Computed values

Task: estimate the r²SCAN result for monoclinic Hf5Co4 in C2/m, monoclinic.
Answer: energy above the hull (EAH) 176 meV per atom, cohesive energy of the solid 5.83 eV per atom, DOS at E_F 0.76 per eV per atom, bare Sommerfeld coefficient 16.20 mJ/(mol K²), density 12.6 g/cc and spin-orbit-corrected formation energy per atom -0.201 eV per atom

Task: estimate the r²SCAN+U result for monoclinic EuCo3O6 in C2/m, monoclinic.
Answer: energy above the hull (EAH) 23 meV per atom, DOS at E_F 0.22 per eV per atom, bare Sommerfeld coefficient 5.2 mJ/(mol K²) and density 6.34 g/cc

Q: What does r²SCAN give for tetragonal RhPt9Ga2 in P4/mmm, tetragonal?
A: The energy above the hull (EAH) is 39 meV per atom, the cohesive energy of the solid is 5.48 eV per atom, the DOS at E_F is 0.98 per eV per atom, the bare Sommerfeld coefficient is 27.8 mJ/(mol K²), the density is 18.48 g/cc and the spin-orbit-corrected formation energy per atom is -0.274 eV per atom.

Q: What does r²SCAN give for hexagonal NiSn3 in P6_3/m, hexagonal?
A: The energy above the hull (EAH) is 169 meV per atom, the cohesive energy of the solid is 3.54 eV per atom, the DOS at E_F is 0.35 per eV per atom, the bare Sommerfeld coefficient is 3.28 mJ/(mol K²), the density is 7.90 g/cc and the spin-orbit-corrected formation energy per atom is 0.069 eV per atom.

Q: What does r²SCAN give for rhombohedral Ba2Cu3RhF12 in R-3m, rhombohedral?
A: The energy above the hull (EAH) is 109 meV per atom, the cohesive energy of the solid is 4.27 eV per atom, the DOS at E_F is 0.49 per eV per atom, the bare Sommerfeld coefficient is 20.7 mJ/(mol K²) and the density is 5.06 g/cc.

Task: estimate the r²SCAN result for hexagonal Ti3V2Si3 in P6_3/mcm, hexagonal.
Answer: energy above the hull (EAH) 0.0 meV per atom, DOS at E_F 0.44 per eV per atom, bare Sommerfeld coefficient 8.32 mJ/(mol K²) and density 4.79 g/cc

Q: What does r²SCAN give for Mg2AlGe in P21/m?
A: The energy above the hull (EAH) is 172 meV per atom, the cohesive energy of the solid is 2.82 eV per atom, the DOS at E_F is 0.21 per eV per atom, the bare Sommerfeld coefficient is 1.96 mJ/(mol K²) and the density is 3.19 g/cc.

Task: estimate the r²SCAN result for orthorhombic CaYAg2Ga4 in Amm2, orthorhombic.
Answer: energy above the hull (EAH) 48 meV per atom, cohesive energy of the solid 3.38 eV per atom, DOS at E_F 0.27 per eV per atom, bare Sommerfeld coefficient 5.12 mJ/(mol K²) and density 6.61 g/cc

Task: estimate the r²SCAN result for rhombohedral Sc4NiRu2Zn in R-3m, rhombohedral.
Answer: energy above the hull (EAH) 26 meV per atom, cohesive energy of the solid 4.90 eV per atom, DOS at E_F 0.56 per eV per atom, bare Sommerfeld coefficient 10.56 mJ/(mol K²) and density 6.35 g/cc

Task: estimate the r²SCAN result for orthorhombic Mg2Au5Al in Pbam, orthorhombic.
Answer: energy above the hull (EAH) 6 meV per atom, cohesive energy of the solid 3.48 eV per atom, DOS at E_F 0.25 per eV per atom, bare Sommerfeld coefficient 4.72 mJ/(mol K²), density 12.95 g/cc and spin-orbit-corrected formation energy per atom -0.478 eV per atom

Q: What does r²SCAN give for tetragonal La2FeZnC in P4/mmm, tetragonal?
A: The energy above the hull (EAH) is 41 meV per atom, the cohesive energy of the solid is 4.53 eV per atom, the DOS at E_F is 0.68 per eV per atom, the bare Sommerfeld coefficient is 8.05 mJ/(mol K²) and the density is 6.32 g/cc.

Task: estimate the r²SCAN result for tetragonal TiNb2Zn in P4/mmm, tetragonal.
Answer: energy above the hull (EAH) 62 meV per atom, cohesive energy of the solid 4.82 eV per atom, DOS at E_F 0.84 per eV per atom, bare Sommerfeld coefficient 7.92 mJ/(mol K²) and density 7.47 g/cc